Calculated properties

According to DFT (r2SCAN), NiAl3 with 2 of 8 Ni atoms replaced by Fe and 12 of 24 Al atoms by In (remark: it fails the test of stability) has a volume change on formation from the elements of -7.40 %, an enthalpy of formation of -0.145 eV/atom and a formation energy relative to competing phases of 0.19 eV/atom.

At the DFT (r2SCAN) level, Cu10Sn3 with 6 of 20 Cu atoms replaced by Pt and 2 of 6 Sn atoms by Al (remark: it fails the test of stability) shows a volume change on formation from the elements of -6.26 %, an enthalpy of formation of -0.276 eV/atom and a formation energy relative to competing phases of 0.101 eV/atom.